Computed values

| Crystal | Space group | Functional | Result |
|---|---|---|---|
| Ca2Rh3As2 | C2/m | r²SCAN | Rh 4d orbital occupancy per atom 8.5; occupied Rh 4d band center relative to the Fermi level -2.36 eV; As 4s orbital occupancy per atom 1.6; occupied As 4s band center relative to the Fermi level -12.04 eV; As 4p orbital occupancy per atom 3.8; occupied As 4p band center relative to the Fermi level -4.28 eV |
| Ba3NF3 | P2_1/m | r²SCAN | Ba 5p orbital occupancy per atom 5.9; band center ε_5p − E_VBM of occupied Ba states -12.80 eV; N 2p orbital occupancy per atom 4.8; band center ε_2p − E_VBM of occupied N states -0.45 eV; F 2p orbital occupancy per atom 5.7; band center ε_2p − E_VBM of occupied F states -5.65 eV |
| SrAg4Ga2 | Cmmm | r²SCAN | Ag 4d orbital occupancy per atom 9.8; occupied Ag 4d band center relative to the Fermi level -4.96 eV; Ga 4s orbital occupancy per atom 1.4; occupied Ga 4s band center relative to the Fermi level -6.59 eV; Ga 4p orbital occupancy per atom 2.8; occupied Ga 4p band center relative to the Fermi level -2.46 eV |
| BaLa2Ag | P4mm | r²SCAN | Ba 5p orbital occupancy per atom 6.0; occupied Ba 5p band center relative to the Fermi level -14.39 eV; La 5d orbital occupancy per atom 2.3; occupied La 5d band center relative to the Fermi level -0.96 eV; La 4f orbital occupancy per atom 0.1; occupied La 4f band center relative to the Fermi level -0.79 eV |
| Ba3ZnGe2O8 | P-3m1 | r²SCAN | Ba 5p orbital occupancy per atom 5.9; band center ε_5p − E_VBM of occupied Ba states -10.21 eV; Zn 3d orbital occupancy per atom 10; band center ε_3d − E_VBM of occupied Zn states -4.13 eV; Ge 4s orbital occupancy per atom 0.5; band center ε_4s − E_VBM of occupied Ge states -6.30 eV |
| La3Mg7In2 | R-3m | r²SCAN | In 5p orbital occupancy per atom 2.9; occupied In 5p band center relative to the Fermi level -2.21 eV |
| CaAl2Si2O8 | P-1 | r²SCAN | Al 3p orbital occupancy per atom 0.7; band center ε_3p − E_VBM of occupied Al states -3.18 eV; Si 3p orbital occupancy per atom 0.9; band center ε_3p − E_VBM of occupied Si states -4.11 eV; O 2p orbital occupancy per atom 5.2; band center ε_2p − E_VBM of occupied O states -2.32 eV |
| Y2FeIrSi2 | P-4m2 | r²SCAN | Si 3p orbital occupancy per atom 3.0; occupied Si 3p band center relative to the Fermi level -3.44 eV |
| monoclinic Y2O3 | C2/m | r²SCAN | Y 4d orbital occupancy per atom 1.2; band center ε_4d − E_VBM of occupied Y states -2.09 eV; O 2p orbital occupancy per atom 4.9; band center ε_2p − E_VBM of occupied O states -1.50 eV |
| Y12Pd6Bi | Im-3 | r²SCAN | Y 4d orbital occupancy per atom 2.0; occupied Y 4d band center relative to the Fermi level -1.64 eV; Pd 4d orbital occupancy per atom 9.2; occupied Pd 4d band center relative to the Fermi level -3.66 eV; Bi 6s orbital occupancy per atom 1.7; occupied Bi 6s band center relative to the Fermi level -11.43 eV |
| C17H17N3 | P-1 | r2SCAN+rVV10 | C 2p orbital occupancy per atom 2.9; band center ε_2p − E_VBM of occupied C states -4.57 eV; H 1s orbital occupancy per atom 0.7; band center ε_1s − E_VBM of occupied H states -5.27 eV; N 2p orbital occupancy per atom 3.1; band center ε_2p − E_VBM of occupied N states -4.47 eV |
| Ra2Sr2Sb2O | I4/mmm | r2SCAN+rVV10 | Sb 5s orbital occupancy per atom 1.8; band center ε_5s − E_VBM of occupied Sb states -7.89 eV; Sb 5p orbital occupancy per atom 4.9; band center ε_5p − E_VBM of occupied Sb states -1.07 eV; O 2p orbital occupancy per atom 5.4; band center ε_2p − E_VBM of occupied O states -2.81 eV |
| BaLa3Mn4O12 | Pmm2 | r2SCAN+U | Mn 3d orbital occupancy per atom 4.9; occupied Mn 3d band center relative to the Fermi level -4.47 eV; O 2p orbital occupancy per atom 5.0; occupied O 2p band center relative to the Fermi level -3.82 eV |
| AlPSe4 | C2/c | r2SCAN+rVV10 | Al 3p orbital occupancy per atom 1.6; P 3p orbital occupancy per atom 2.9; Se 4p orbital occupancy per atom 4.4; band center ε_4p − E_VBM of occupied Se states -2.33 eV |
| MnScSe3 | R-3 | r²SCAN | Mn 3d orbital occupancy per atom 5.3; occupied Mn 3d band center relative to the Fermi level -3.34 eV; Sc 3d orbital occupancy per atom 1.6; Se 4p orbital occupancy per atom 4.7; occupied Se 4p band center relative to the Fermi level -2.66 eV |
| MgPd7As2Te2 | I4/mmm | r²SCAN | Te 5s orbital occupancy per atom 1.8; occupied Te 5s band center relative to the Fermi level -11.58 eV; Te 5p orbital occupancy per atom 4.1; occupied Te 5p band center relative to the Fermi level -3.38 eV |